Calculated properties

| Compound | Space group | Method | Result |
|---|---|---|---|
| PdAs3 | Im-3 | PBEsol | volume of the conventional unit cell 642.9 Å³; number of formula units Z 8 |
| TlGaSe₂ | I222 | MACE-MPA-0 (machine-learned potential) | volume of the unit cell (16 atoms) 441.6 Å³ |
| SrCaAg₂As₂ | P3̄m1 | PET-OMAD-S (machine-learned potential) | volume of the unit cell 136.6 Å³; number of formula units Z 1 |
| Ti2NbCN2 | P-3m1 | r2SCAN | unit-cell volume (Z = 2) 120.8 Å³; volume per atom 10.07 Å³ |
| CrVTe2I | Pnma | r²SCAN+rVV10 | conventional cell volume (20 atoms) 528.8 Å³ |
| LaNdBiO₂ | P4/mmm | MACE-MPA-0 (machine-learned potential) | unit-cell volume (10 atoms) 231.5 Å³; volume per atom 23.15 Å³ |
| Ta₄WRu | P4/mmm | r2SCAN | unit cell volume (6 atoms) 100.9 Å³ |
| Bi2As | P-3m1 | vdW-DF3-opt2 | unit cell volume (Z = 2) 195.6 Å³ |
| B₂NSb | P6̄m2 | rev-vdW-DF2 | cell volume V (4 atoms) 62.49 Å³ |
| Cd₆Te₄SSe | Cm | PBEsol | unit-cell volume (24 atoms) 755.1 Å³ |
| PbHg₄S₅ | P3m1 | PET-OMAD-S (machine-learned potential) | unit cell volume (20 atoms) 537.7 Å³; volume per atom 26.88 Å³ |
| PbSnO₃ | Fd3̄m | r2SCAN | unit-cell volume (Z = 16) 1198 Å³; volume per atom 14.97 Å³ |